DFT results

triclinic AgInO(AsO4) (space group P-1) by HSE06+D3 -> heat of formation -1.07 eV per atom
triclinic C4H7N8NaO3 (space group P-1) by r2SCAN+rVV10 shifted to the HSE06 gap -> RI (long-wavelength limit) 1.73, high-frequency dielectric constant 3.01, refractive index at 589 nm 1.77, Δn (long-wavelength limit) 0.419, birefringence at 589 nm 0.468, Vd 25
Ti2Ge (space group P-62m) by r2SCAN meta-GGA -> magnetic moment 0.00 Bohr magnetons per atom
monoclinic PtGeSb (space group P21/c) by r2SCAN meta-GGA -> optical dielectric constant (real part, 633 nm) 21, imaginary dielectric function ε2(633 nm) 20
rhombohedral Cs6NpO6 (space group R-3) by r2SCAN meta-GGA -> energy offset ΔE to the next same-spin valence band 0.90 eV, energy spacing ΔE between the α- and β-spin valence-band tops 0.86 eV
monoclinic AgIn (space group P21/m) by r2SCAN meta-GGA -> optical dielectric constant (real part, 633 nm) -24, imaginary dielectric function ε2(633 nm) 21
BiPd/amorphous HfO2 by r2SCAN meta-GGA (remark: a learned potential made the glass; this method failed a lab check: effective work function on HfO₂) -> EWF 4.416 eV
tetragonal Fe2Pt9Ga (space group P4/mmm) by r2SCAN meta-GGA -> PDOS(EF) of iron 3d orbitals per eV per atom of Fe 0.32, PDOS(EF) of platinum 5d orbitals per eV per atom of Pt 0.77, PDOS(EF) of gallium 4s orbitals per eV per atom of Ga 0.048, PDOS(EF) of gallium 4p orbitals per eV per atom of Ga 0.084
monoclinic La2(CN2)3 (space group C2/m) by r2SCAN meta-GGA -> Fröhlich coupling constant α for electrons 2.94, polaron binding energy E_pol (electron) 153 meV, electron polaron effective mass 1.8 m₀, effective longitudinal optical phonon frequency 51 meV
tetragonal BiGa2S4 (space group P4/nnc), substitutional O on the S site, in the growth that favours it most by r2SCAN with HSE06 band edges (remark: further charges may be stable) -> defect formation energy of the +2 charge state for EF at the valence band edge -0.07 eV, defect formation energy of the 0 charge state for EF at the valence band edge 0.69 eV
orthorhombic Zr3Fe2Si3 (space group Cmcm) by r2SCAN meta-GGA -> pressure coefficient of the highest-frequency mode 4.3 cm-1/GPa, mode Grüneisen parameter γ(ω_max) 1.54, minimum mode Grüneisen parameter γ_min (ω ≥ 50 cm-1) 0.8, bulk modulus B 146 GPa
amorphous Ge27Sb22Se51 by r2SCAN with HSE06's shift (remark: a learned potential made the glass) -> refractive index at 1550 nm 3.483
monoclinic Mg3MoN4 (space group P2/c) by HSE06 hybrid DFT -> calculated Eg^dir 2.13 eV
tetragonal CaNi2As2 (space group P4/nmm), -1.5% biaxial strain in the (001) plane by TM (remark: doubtful: the k-mesh, or the interpolation on it, may be too coarse) -> D(E) averaged from about 0.2 eV below to about 0.2 eV above EF 0.600 states/eV per atom
cubic LiNbIrAl (space group F-43m) by WC -> cell volume per atom 14.4 Å³/atom
rhombohedral KNpS2 (space group R-3m) by r2SCAN+rVV10 -> absolute local spin moment on Np including SOC 3.53 μB, total ms (with SOC) 3.88 μB per formula unit
orthorhombic Cu2SiTe2Se (space group Cmc21) by HSE06 hybrid DFT -> heat of formation -0.24 eV per atom
P63/mmc C(0001) on R-3 In6WO12(0001) by r2SCAN+rVV10 with HSE06 band edges (remark: this method failed a lab check: a barrier's change between two metals on one substrate) -> Ec − EF at the interface 0.393 eV, EF − Ev at the interface 3.33 eV
tetragonal ordered Sr0.5Ca0.5Te (space group P4/mmm) by r2SCAN+rVV10 -> principal EFG component Vzz at the Sr site 0.06 ×10²¹ V/m², EFG asymmetry (Sr) 0.00, absolute value of the nuclear quadrupole coupling constant of strontium 0.441 MHz, highest zero-field quadrupole resonance frequency of the Sr nuclei 0.073 MHz, principal EFG component Vzz at the Ca site -0.033 ×10²¹ V/m², EFG asymmetry (Ca) 0.00
tetragonal NbTi3C2N2 (space group I4/mmm) by r2SCAN meta-GGA -> calculated density 5.921 g/cm3, average nearest-neighbour interatomic distance 2.143 Å, length of lattice vector a 4.331 Å, lattice parameter c 8.629 Å, mean bond length between the Nb site and its 6 nearest neighbours 2.176 Å
tetragonal MnAu4 (space group I4/m) by r2SCAN meta-GGA -> cell volume per atom 17.1 Å³/atom
rhombohedral ScTi2VO6 (space group R3), R3 order with 62% unlike pairs by r2SCAN meta-GGA -> heat of formation -3.24 eV per atom
hexagonal BaCuSb (space group P63/mmc) by r2SCAN+rVV10 -> free-carrier plasma frequency 0.78 eV, RMS Fermi velocity 3.29 ×10⁵ m/s, electrical resistivity times electron MFP 297 ×10⁻¹⁶ Ω m², plasma frequency along the direction where it is lowest 0.48 eV, largest intraband plasma frequency 0.90 eV, best-axis ρλ 242 ×10⁻¹⁶ Ω m²
Co7Al (space group Fm-3m), +2.25% biaxial strain in the (001) plane, other dimensions held by AM05 -> magnetic moment 1.18 Bohr magnetons per atom